Simulation summary

rhombohedral Rb3Ce3ZrSe8 [R-3m] by r2SCAN+rVV10 → net magnetic moment μ 0.20 μB/atom
tetragonal CuMgPdF6 [P42nm] by r2SCAN → net magnetic moment μ 0.00 μB/atom
tetragonal LaBiV2O8 [I-4] by r2SCAN → net magnetic moment μ 0.00 μB/atom
cubic hafnium dinitride (HfN2) [Pa-3] by r2SCAN → net magnetic moment μ 0.00 μB/atom